| Formula | Symmetry | Theory | Result |
|---|---|---|---|
| Cu1 In1 Mg5 | P4/mmm | DFT-PBEsol | unit cell volume 145.2 Å³; number of atoms in the cell 7 |
| NbRuN | P4/nmm | DFT-HSE06 | unit cell volume (6 atoms) 70.53 Å³; volume per atom 11.76 Å³ |
| C15 SmRh₂ | - | MS2 | cell volume V 422.4 Å³; number of atoms in the cell 24 |
| Hf1 S4 Ti1 | P6̄m2 | rVV10 | unit cell volume 127.0 Å³; number of formula units Z 1; volume per atom 21.16 Å³ |
| Al2 Ta1 | Cmcm | DFT-r2SCAN | unit-cell volume (Z = 4) 194.0 Å³; volume per atom 16.17 Å³ |
| Ag2 C2 N2 O1 S1 | Pm | optPBE-vdW | unit cell volume (Z = 1) 147.0 Å³ |
| Ba2Se3 | P-1 | rMS-RPBEl | unit-cell volume (5 atoms) 176.9 Å³; volume per atom 35.39 Å³ |
| Au1 Bi3 | P4/mmm | DFT-PBE | volume of the conventional unit cell (4 atoms) 126.8 Å³ |